Simulation summary

Ca1 Fe1 O2 in P4/mmm by DFT-PBE (remark: other calculations of this phase find no net moment) -> magnetic moment 3.06 μB per formula unit
CrPbSTe in R3m by DFT-r2SCAN (remark: not the ground state) -> magnetic moment 3.02 μB per formula unit
Ba1 La2 O5 Zn1 in I4/mcm by DFT-r2SCAN -> net magnetic moment 0.00 μB per formula unit
As1 Cs1 Mn1 O4 in Pnma by PBE+U -> total spin moment per formula unit 0.00 μB